Calculated properties

We ran DFT-LDA on ScPtPdIn (F-43m) and found that its unit-cell volume (16 atoms) is 265.5 Å³.

We ran PBE0 on Zn2PbSeS3 (#8) and found that its unit-cell volume is 337.5 Å³, its number of formula units Z is 2 and its volume per atom is 24.11 Å³.

When PdPt2Sb2 (#166) is calculated with SevenNet-0 (machine-learned potential), the unit-cell volume (hexagonal axes, 15 atoms) is 306.7 Å³ and the volume per atom is 20.45 Å³.

When ordered VOBr0.5Cl0.5 (#25) is calculated with r2SCAN+U+rVV10, the unit-cell volume (6 atoms) is 103.3 Å³.

When Al6C3N2 (R-3m) is calculated with r2SCAN meta-GGA, the unit-cell volume (hexagonal axes) is 356.1 Å³ and the number of formula units Z is 3.

When MoRu3 (#221) is calculated with DFT (PBEsol), the unit-cell volume is 55.27 Å³ and the number of formula units Z is 1.

When Ba2GaVO6 (Fm-3m) is calculated with DFT-LDA, the unit-cell volume (Z = 4) is 476.6 Å³.

We ran MACE-MPA-0 (machine-learned potential) on ScNiLiAl (#216) and found that its unit-cell volume is 237.1 Å³ and its number of atoms in the cell is 16.

We ran r2SCAN meta-GGA on Ir6Pd2B8Br3 (#2) and found that its unit-cell volume is 715.5 Å³ and its number of formula units Z is 2.

We ran PET-OMat-S (machine-learned potential) on Y2RhAl4Ge2 (#139) and found that its unit-cell volume is 348.1 Å³ and its number of atoms in the cell is 18.

We ran DFT (PBEsol) on ordered Mg0.4Cd0.4Zn0.2S (#8) and found that its unit-cell volume (20 atoms) is 452.7 Å³ and its volume per atom is 22.64 Å³.

When ditungsten boride (#140) is calculated with DFT (PBEsol), the unit-cell volume is 145.6 Å³, the number of formula units Z is 4 and the volume per atom is 12.13 Å³.